Computed values

We ran r2SCAN (on a learned potential's structures, which DFT didn't relax again where its forces were small, with any size correction from that potential's own relaxations) on Lu2Mg3O6 [Cmc21] (ion: Cu, by: interstitial, directions: 1) and found that its diffusion barrier of interstitial copper along the most favourable path is 1.65 eV.
When B3V [C2/m] (ion: Cu, by: interstitial, directions: 1) is calculated with r2SCAN (on a learned potential's structures, which DFT didn't relax again where its forces were small, with any size correction from that potential's own relaxations), the diffusion barrier of interstitial copper along the most favourable path is 1.45 eV.